crystal; space group; theory; result
Te5O4F22; #139; DFT (r2SCAN); "unit-cell volume 1309 Å³; number of formula units Z 2"
TlGaO3; #194; DFT (r2SCAN); unit cell volume (10 atoms) 122.7 Å³
AuZn; P63/mmc; SevenNet-l3i5 (machine-learned potential); "conventional cell volume (4 atoms) 77.29 Å³; volume per atom 19.32 Å³"
HoCoO3; Pnma; BEEF-vdW; cell volume (20 atoms) 211.2 Å³
CrSb2; Pnnm; MACE-MPA-0 (machine-learned potential); volume of the unit cell (6 atoms) 137.1 Å³
lorenzenite (Na2Ti2Si2O9); -; hybrid DFT (HSE06); unit cell volume (60 atoms) 660.6 Å³
MnZn5O6; #156; rigid-ion Morse (force field); unit cell volume (12 atoms) 143.6 Å³
VSn3S5Se3; #8; SevenNet-0 (machine-learned potential); unit cell volume (24 atoms) 589.4 Å³
Ag2SiP2; #122; hybrid DFT (HSE06); "unit cell volume 368.0 Å³; number of atoms in the cell 20"
PbSiC; Imm2; rMS-RPBEl; "unit cell volume 228.9 Å³; number of atoms in the cell 12"
Rb3LaSb2Te6; #12; r2SCAN+rVV10; "cell volume 916.6 Å³; number of formula units Z 2; volume per atom 38.19 Å³"
MgZnHf2O6; #146; DFT (PBEsol); unit cell volume (hexagonal axes, 30 atoms) 341.4 Å³
NiRhBi4; P2/m; r2SCAN+rVV10; volume of the conventional unit cell (Z = 1) 144.6 Å³
SnGe; P63/mmc; DFT (PBEsol); "unit-cell volume 95.03 Å³; number of formula units Z 2"
Ti4MoCu3; #123; DFT (r2SCAN); unit cell volume (Z = 1) 118.1 Å³
Ru2NiAl3; #123; PET-OMat-S (machine-learned potential); "unit cell volume 78.65 Å³; number of formula units Z 1; volume per atom 13.11 Å³"
β-CrPO4; Cmcm; PBE+U; "conventional cell volume 260.6 Å³; number of formula units Z 4; volume per atom 10.86 Å³"
LaCrSe3; #63; DFT (r2SCAN); "volume of the conventional unit cell 461.8 Å³; number of atoms in the cell 20; volume per atom 23.09 Å³"
Y3Co2Si3; #12; MACE-MPA-0 (machine-learned potential); "conventional cell volume (Z = 2) 301.6 Å³; volume per atom 18.85 Å³"
Ag5ScSe4; C2/m; DFT (r2SCAN); "unit cell volume 424.6 Å³; number of formula units Z 2"
TiTaMoCo; #99; DFT (r2SCAN); "volume of the conventional unit cell 60.44 Å³; number of formula units Z 1; volume per atom 15.11 Å³"
YbRh2Ge2; #129; DFT (PBEsol); "conventional cell volume 172.6 Å³; number of atoms in the cell 10"
In2Ga3PSb4; #160; rSCAN; "unit cell volume (hexagonal axes) 888.9 Å³; number of formula units Z 3"
ReRh2; #71; r2SCAN+SOC; unit-cell volume (6 atoms) 83.60 Å³